Calculated properties

HSE06 hybrid DFT predicts that SrTeO3 (R3c) has a theoretical band gap of 3.71 eV.
HSE06 hybrid DFT gives AlScSrBaPo5 (Cmc21) a theoretical band gap of 1.31 eV.
DD-r2SCANH with spin-orbit coupling predicts that Y(OH)F2·H2O (C2/m) has a theoretical band gap of 10.23 eV.
DFT (PBEsol) gives an AlGa2PAs2(11-20) slab (P3m1) (7.9 Å film) a theoretical band gap of 1.01 eV.
r2SCAN+rVV10 gives Cu3AgS5 (R3m) a theoretical band gap of 0.00 eV.
HSE06 hybrid DFT predicts that YK3F6 (Fm-3m) has a theoretical band gap of 7.96 eV.
r2SCAN meta-GGA predicts that SrNb2O4 (Pbcm) has a theoretical band gap of 1.34 eV.
r2SCAN+rVV10 predicts that CrHgO4 (P21/c) has a theoretical band gap of 1.80 eV.
DFT (PBE) predicts that TaZrSi (P4/nmm) has a theoretical band gap of 0.00 eV.
HSE06 hybrid DFT predicts that YCsS2 (R-3m) has a theoretical band gap of 3.10 eV.
GW (G₀W₀@PBE) gives ordered GaP0.5Sb0.5 (P-4m2) a theoretical band gap of 0.57 eV.
HSE06@PBE gives InBN2 (P-4m2) (+0.5% biaxial strain in the (110) plane) a theoretical band gap of 1.93 eV.
evGW0 predicts that RuPSe (P21/c) has a theoretical band gap of 1.59 eV.
HSE06 hybrid DFT gives NaBeP (P63/mmc) a theoretical band gap of 2.16 eV.
DFT (PBE) gives a NbZrC2(11-20) slab (R-3m) (9.7 Å film) a theoretical band gap of 0.00 eV.
DFT (PBE) gives NbW2CN2 (P3m1) a theoretical band gap of 0.00 eV.
HSE06 hybrid DFT predicts that InBiTlF7 (Cm) has a theoretical band gap of 3.70 eV.
r2SCAN meta-GGA predicts that MoCaBa2O6 (I4/m) has a theoretical band gap of 2.57 eV.
DFT (PBEsol) predicts that zinc-blende GaAs (+1.5% uniaxial strain along [001]) has a theoretical band gap of 0.30 eV. Measurements on unstrained GaAs (cubic, F-43m) find a band gap of 1.42 eV (direct).
DFT (PBE) predicts that β-AlLi (-2% biaxial strain in the (111) plane) has a theoretical band gap of 0.00 eV. Experiment gives unstrained AlLi (NaTl type, Fd-3m) a band gap of 0 eV (metallic, no gap).
GW (G₀W₀@PBE) gives Li2GeN2 (I4/mmm) a theoretical band gap of 2.61 eV.
DFT (PBE) predicts that SnTiBa2O6 (Fm-3m) has a theoretical band gap of 2.95 eV.
DFT-LDA gives C3Si5 (P-4m2) a theoretical band gap of 0.00 eV.
GW (G₀W₀@PBE) gives rock-salt LiI a theoretical band gap of 6.04 eV. As measured, it has a band gap of 5.9 eV.